Calculated properties

r2SCAN+rVV10 predicts that Ba2ZnSb2 (110) deposited on CuScS2 (11-20) has a work of separation of 0.78 J/m², a d_min (film–substrate) of 2.63 Å and an interface dipole (ID) of -1.44 eV.
r2SCAN+rVV10 predicts that TiC (100) deposited on Be (0001) has a work of separation of 2.46 J/m², a d_min (film–substrate) of 1.79 Å and a CPD of -0.757 eV.
r2SCAN+rVV10 gives KCl (100) deposited on CaMg2Sb2 (10-11) a work of separation of 0.405 J/m², a d_min (film–substrate) of 2.52 Å and an interface dipole (ID) of -1.54 eV.
r2SCAN+rVV10 predicts that Fm-3m CaTe(100) on Fd-3m Gd2Ti2O7(100) has a work of separation of 0.700 J/m², a d_min (film–substrate) of 2.15 Å and an interface dipole (ID) of 0.543 eV.
r2SCAN+rVV10 gives Cu (100) deposited on polar orthorhombic ZrO2 (100) (remark: this method failed a lab check: work of separation) a work of separation of 1.14 J/m².
r2SCAN+rVV10 predicts that cubic ZnS (110) deposited on SrTiO3 (110) has a work of separation of 1.10 J/m², a d_min (film–substrate) of 2.01 Å and an interface dipole (ID) of 1.58 eV.
r2SCAN+rVV10 predicts that Al (111) deposited on MgTiO3 (0001) (remark: this method failed a lab check: work of separation) has a work of separation of 0.852 J/m².
r2SCAN+rVV10 predicts that BaWO4 (101) deposited on GeS (100) has a work of separation of 0.331 J/m², a d_min (film–substrate) of 2.92 Å and an interface dipole (ID) of -0.557 eV.